Simulation summary

At the r2SCAN+rVV10 level, PtC10N2H8Cl4 (P-1) shows an effective mass of electrons at an angle of 2° to [10−1] of 1.1 mₑ, an effective mass of electrons at an angle of 18° to [1−11] of 2.1 mₑ and an effective mass of electrons at an angle of 13° to [110] of 4.9 mₑ.

According to RPBE, the (001) surface of Hf2ZrSi2Se (Pmmn) (slab: large) (remark: relaxed again to a volume 9% larger than its try's) has an O adsorption energy (RPBE) of 0.26 eV.